FePS in P21/c by Boltzmann equation in r²SCAN → coherence fraction κC/(κP + κC) at room temperature from r2SCAN BTE calculations 0.0 %, r2SCAN BTE lattice thermal conductivity at room temperature, averaged over x, y and z 64.18 W m⁻¹ K⁻¹
Li₂SrTiO₄ in I4̄2m, no. 121 by Boltzmann equation in r²SCAN → coherence fraction κC/(κP + κC) at room temperature from r2SCAN BTE calculations 7 %, average lattice thermal conductivity at room temperature (r2SCAN) 4.9 W m⁻¹ K⁻¹, κL,max/κL,min at room temperature (r2SCAN, BTE) 1.05, lattice contribution to the thermal conductivity along the least conducting axis at room temperature, calculated by solving the BTE with the r²SCAN functional 4.76 W m⁻¹ K⁻¹, mean relative spectral width of the phonon modes at room temperature from Boltzmann transport theory at the r²SCAN level 2.4 %
Tm₆UO₁₂ in R3̄, no. 148 by Boltzmann equation in r²SCAN → coherence fraction κC/(κP + κC) at room temperature from r2SCAN BTE calculations 9 %, average lattice thermal conductivity at room temperature (r2SCAN) 5.16 W m⁻¹ K⁻¹, κL,max/κL,min at room temperature (r2SCAN, BTE) 1.35, lattice contribution to the thermal conductivity along the least conducting axis at room temperature, calculated by solving the BTE with the r²SCAN functional 4.62 W m⁻¹ K⁻¹, mean relative phonon linewidth at room temperature (r2SCAN) 2.0 %
Cu₆TaVSe₈ in P4̄m2, no. 115 by DFT (r2SCAN) → coherence fraction κC/(κP + κC) at room temperature from r2SCAN BTE calculations 1 %, r2SCAN anisotropy ratio (max/min) of the lattice thermal conductivity κL at room temperature 1.0, r2SCAN phonon thermal conductivity κph in the direction of poorest heat conduction at room temperature 5.17 W m⁻¹ K⁻¹, mean relative phonon linewidth at room temperature (r2SCAN) 2.1 %, maximum directional lattice thermal conductivity at room temperature from the Boltzmann transport equation with r2SCAN 5.41 W m⁻¹ K⁻¹, r2SCAN BTE mean free path Λ50 at 50% thermal conductivity accumulation at room temperature 132.2 nm